Calculated properties

## BaCu2TiS4 (I222, orthorhombic)
r²SCAN shifted to the HSE06 gap results
refractive index in the long-wavelength limit: 2.55
high-frequency dielectric constant: 6.50
refractive index at 589 nm: 2.87
zero-frequency electronic birefringence Δn(0): 0.089
birefringence at a wavelength of 589 nm: 0.031
energy at which direct absorption first reaches 1 per micrometre: 1.73 eV

## H2TeCl6 (C2/c)
r²SCAN+rVV10 shifted to the HSE06 gap results
refractive index in the long-wavelength limit: 1.96
high-frequency dielectric constant: 3.86
refractive index at 589 nm: 2.05
zero-frequency electronic birefringence Δn(0): 0.109
birefringence at a wavelength of 589 nm: 0.132
Abbe number Vd: 14